Sn3C2Ge (Pm) | PET-OMat-S (machine-learned potential) | volume of the conventional unit cell: 243.8 Å³ | number of atoms in the cell: 12